Computed values

crystal; space group; case; theory; remark; result
La2Ir4CuAs3; P-4m2; -; r²SCAN; -; "ratio of absorption cross-section to particle volume for a small sphere suspended in water at wavelengths of 400 to 700 nm 13 μm²/μm³; ratio of absorption cross-section to particle volume for a small sphere suspended in water at wavelengths of 700 to 1350 nm 4.2 μm²/μm³"
GaVO4; I-4; -; HSE; without LO-TO splitting; highest optical phonon frequency at Γ 1040 cm⁻¹
(SF3)(BF4); Pnma; -; HSE; -; computed direct gap Eg^dir 7.60 eV
Zn3BeS4; I-42m; -; r²SCAN; -; "Zn RMS displacement per axis at 298 K 0.096 Å; Be RMS displacement per axis at 298 K 0.094 Å; S RMS displacement per axis at 298 K 0.083 Å"
LaRu2Ga2C; P4/mmm; -; r²SCAN; -; "number of 5d electrons per lanthanum atom in filled states 2.2; centre of gravity of the occupied La 5d states with respect to the Fermi energy -3.10 eV; number of 4f electrons per lanthanum atom in filled states 0.2; centre of gravity of the occupied La 4f states with respect to the Fermi energy -1.97 eV; number of 4d electrons per ruthenium atom in filled states 7.1; centre of gravity of the occupied Ru 4d states with respect to the Fermi energy -3.17 eV"
Ca2MgRh4As3; P-4m2; -; r²SCAN; metallic, and in good metals electrons carry most of the heat; "Pugh ratio (K/G) 3.02; longitudinal sound velocity 5.04 km s⁻¹; transverse acoustic velocity 2.42 km s⁻¹; vm 2.72 km s⁻¹; characteristic Debye temperature Θ 310 K; κ_min 0.81 W m-1 K-1"
Fe2Pd3Cu3; Immm; -; r²SCAN; -; "minimum Fe–Pd interatomic distance 2.56 Å; minimum Pd–Cu interatomic distance 2.60 Å"
NaAgCaBr4; Imma; -; r2SCAN+rVV10; -; "minimum Ag–Br interatomic distance 2.65 Å; minimum Ca–Br interatomic distance 2.86 Å; minimum Na–Br interatomic distance 2.88 Å"
Fd-3m LaMg2(100) on Ibam SiS2(010); -; -; r2SCAN+rVV10 with HSE06 band edges; this method failed a lab check: a barrier's change between two metals on one substrate; "n-type SBH 0.700 eV; p-type SBH 3.18 eV"
SnZnS2; Cm; two-dimensional crystal, 2 layers; r2SCAN+D3(BJ)-ATM+SOC; -; cleavage energy Ecl 0.4 J m⁻²
Y2GeO5; Pnma; free carriers (electrons); HSE06 with spin–orbit coupling; -; "peak thermoelectric power factor per relaxation time at 300 K 2.8 ×10¹⁰ W/(m K² s); peak thermoelectric power factor per relaxation time at 600 K 7.5 ×10¹⁰ W/(m K² s); peak thermoelectric power factor per relaxation time at 900 K 13 ×10¹⁰ W/(m K² s)"
ordered SrSe0.25S0.75; P4/mmm; at 600 K; r2SCAN+rVV10; -; "phononic part of the thermal conductivity 4.2 W m-1 K-1; kL (no isotope scattering) 4.3 W m-1 K-1; lattice contribution to the thermal conductivity with 100 nm grains 2.9 W m-1 K-1; lattice thermal diffusivity αL 2.9 mm²/s; volumetric heat capacity at constant volume 1.46 MJ/(m³ K); mode-heat-capacity-weighted average anharmonic linewidth as a percentage of frequency 2.8"
Si3PH6; I213; -; r²SCAN; -; mean atomic volume 45 A^3/atom
CaF2; Fm-3m; Na on Ca's site next to interstitial H; r²SCAN; -; "metastable charge-state transition level (0/-) referenced to the VBM 6.09 eV; metastable charge-state transition level (-/2-) referenced to the VBM 5.08 eV"
Yb in contact with InAlAs2(110); -; -; r2SCAN with HSE06 band edges; "this method failed a lab check: a barrier's change between two contacts on one III–V crystal; this method failed a lab check: a barrier's change between two nitrides or other such compounds on Si or Ge"; "n-type SBH 0.156 eV; p-type SBH 1.20 eV"
Pb in contact with GaN(10-10); -; -; r²SCAN; -; interfacial energy per unit area (γ_int) 1.46 J m⁻²
Ba3Ru2O7; I4/mmm; -; r²SCAN; metallic, and in good metals electrons carry most of the heat; "Pugh ratio (K/G) 1.97; longitudinal sound velocity 5.68 km s⁻¹; transverse acoustic velocity 3.13 km s⁻¹; vm 3.48 km s⁻¹; characteristic Debye temperature Θ 427 K; κ_min 1.1 W m-1 K-1"
Sr(OH)2; Pnma; V_Sr center, in the growth that favours it most; r2SCAN with HSE06 band edges; further charges may be stable; defect formation energy E^f for a mid-gap Fermi level 1.75 eV
PbSc2HfO6; R3; -; r²SCAN; -; mean atomic volume 13 A^3/atom
amorphous Al0.6Si0.4O0.68N0.68 on 4H-SiC; -; -; r2SCAN with hybrid band edges; "a learned potential made the glass; this method failed a lab check: barrier for electrons"; electron barrier from 4H-SiC into Al0.6Si0.4O0.68N0.68 1.428 eV
Na2PtS2; Cmc21; -; r2SCAN shifted to the HSE06 gap; -; "computed energy difference ΔE (absorption onset minus band gap) 0.67 eV; direct-transition absorption onset at α = 10 × 10⁴ cm⁻¹ 3.12 eV; direct-transition absorption coefficient α(589 nm) 0.00 per μm; maximum theoretical PV efficiency for a 0.5-micrometer-thick absorber (direct absorption only) 4.4 %"
Na2SiSeO6; R3; +0.75% biaxial strain in the (11-20) plane; r²SCAN; -; "unit-cell edge length c 15.94 Å; D_calc 3.890 g/cm^3; mean nearest-neighbour (NN) spacing 1.883 Å; min. Si–1NN distance 1.778 Å; largest Si–ligand distance in the first coordination shell 1.816 Å; strain component in the direction normal to (11-20) -0.353 %"
Zr2NbFe5B2; P4/mbm; -; r²SCAN; -; "Zr 4d partial density of states at the Fermi level per eV per Zr atom 0.16; Nb 4d partial density of states at the Fermi level per eV per Nb atom 0.16; Fe 3d partial density of states at the Fermi level per eV per Fe atom 0.49; B 2p partial density of states at the Fermi level per eV per B atom 0.092"
RbNaCeO3; P21/m; -; r²SCAN; -; "electron density-of-states effective mass 20 m₀; CB effective density of states at 300 K 2.2e+21 cm^-3; energy of the next conduction band above the lowest one 0.04 eV; hole eff. mass 3.9 m₀; mdh* 7.7 m₀; valence-band effective DOS at 300 K 5.4e+20 cm^-3"